DFT results

r²SCAN+rVV10 run on tetragonal Cs2KMg2Br7 [I4/mmm] finished: electric field gradient (EFG) Vzz at cesium nuclei = -0.48 ×10²¹ V/m², electric field gradient asymmetry η at the cesium nucleus = 0.00, absolute value of the nuclear quadrupole coupling constant of cesium = 0.040 MHz, highest nuclear quadrupole resonance frequency of cesium = 0.009 MHz, electric field gradient (EFG) Vzz at potassium nuclei = 0.104 ×10²¹ V/m², electric field gradient asymmetry η at the potassium nucleus = 0.00
r2SCAN meta-GGA run on Ag2ZnSiS4 [Pc] finished: avg. Bader vol. (Ag) = 21.5 Å3, avg. Bader vol. (Zn) = 13.2 Å3, avg. Bader vol. (Si) = 5.9 Å3, avg. Bader vol. (S) = 26.2 Å3